## Ba2TiSnO6 (Fm-3m)
AM05 results
conventional cell volume: 532.3 Å³
number of atoms in the cell: 40

## GeSSe (No. 156)
PBE+D3(BJ) results
conventional cell volume: 62.34 Å³
number of formula units Z: 1

## NaCaAt₃ (No. 194)
PET-MAD-S 1.6 (machine-learned potential) results
volume of the unit cell (Z = 2): 480.9 Å³

## SrZnWO₅ (No. 15)
GGA-PBEsol results
unit cell volume: 432.7 Å³
number of atoms in the cell: 32
volume per atom: 13.52 Å³

## Ba2Y2Ge2O (I4/mmm)
r²SCAN results
unit cell volume (14 atoms): 385.9 Å³

## Pt4S3Se3Te2 (Pm)
vdW-DF-C09 results
unit cell volume: 245.7 Å³
number of formula units Z: 1
volume per atom: 20.47 Å³

## CoPdNi₄ (No. 156)
GGA-PBEsol results
volume of the conventional unit cell (6 atoms): 67.44 Å³
volume per atom: 11.24 Å³

## EuRuAs (No. 129)
r²SCAN+D3(BJ) results
unit-cell volume: 122.9 Å³
number of atoms in the cell: 6
volume per atom: 20.49 Å³

## Bi₂Te₃ (No. 62)
r²SCAN+D4 results
unit-cell volume (Z = 4): 712.4 Å³

## Pb₅CdSeTe₅ (No. 156)
GGA-PBEsol results
cell volume V: 376.8 Å³
number of atoms in the cell: 12

## Sn₃O₂F₂ (No. 62)
r²SCAN+rVV10 results
volume of the unit cell: 558.3 Å³
number of atoms in the cell: 28

## AlBr3 (P21/c)
revPBE+D3 results
volume of the conventional unit cell (Z = 4): 509.6 Å³
volume per atom: 31.85 Å³

## stishovite (SiO₂) (No. 136)
HSE results
unit cell volume: 46.48 Å³
number of formula units Z: 2

## Ti₅ReMo₂ (No. 25)
HSE results
unit-cell volume: 128.8 Å³
number of formula units Z: 1

## Ni₂PdGe₃ (No. 65)
r²SCAN results
cell volume: 360.2 Å³
number of formula units Z: 4

## Ti3O5(OH)2 (C2/m)
r²SCAN results
unit cell volume (Z = 4): 556.8 Å³